{"formula": "tetragonal La2Rh4PtBi3", "sg": "P-4m2", "xc": "HSE06", "remark": "without LO-TO splitting", "ω_max(Γ) [cm⁻¹]": 217}
{"formula": "LaPdGe2Si", "sg": "I4mm", "case": "+2% biaxial strain in the (100) plane, other dimensions held", "xc": "r2SCAN", "remark": "without LO-TO splitting", "ω_max(Γ) [cm⁻¹]": 311}